Computed values

Q: What does DFT (r2SCAN) give for Sr3Ga2Se6O18 [No. 167]?
A: The hole effective mass mh* in the (001) plane is 13 m_e and the hole effective mass along the c axis is 37 m_e.

Task: estimate the DFT (r2SCAN) result for Tl2ZnPdF6 [P4/mmm].
Answer: hole effective mass mh* in the (001) plane 0.53 m_e

Q: What does r2SCAN+rVV10 give for RbLiSnCl4 [P21/m]?
A: The hole effective mass at 6° from [101] is 1.6 m_e, the hole eff. mass (b direction) is 3.8 m_e and the hole effective mass at 13° from [10−1] is 7.6 m_e.

Task: estimate the DFT (r2SCAN) result for Mg3SeS2 [Immm].
Answer: mh* along a 0.29 m_e and hole eff. mass (b direction) 1.6 m_e

Task: estimate the r2SCAN+rVV10 result for CeK2Cl8 [No. 12].
Answer: hole effective mass mh* at 7° from the (100) normal 3.8 m_e, hole eff. mass (b direction) 6.2 m_e and valence-band hole effective mass at an angle of 7° to c 16 m_e

Task: estimate the DFT (r2SCAN) result for RbSi2O4(OH) [Pna21].
Answer: hole effective mass along the c axis 9.0 m_e, mh* along a 14 m_e and hole eff. mass (b direction) 20 m_e

Q: What does DFT (r2SCAN) give for ZnBiBaF7 [No. 14]?
A: The valence-band hole effective mass at an angle of 6° to c is 6.2 m_e, the hole eff. mass (b direction) is 8.6 m_e and the hole effective mass mh* at 6° from the (100) normal is 27 m_e.

Q: What does r2SCAN+rVV10 give for C12H10ClFN2O2 [No. 2]?
A: The hole effective mass at 2° from [1−10] is 5.5 m_e.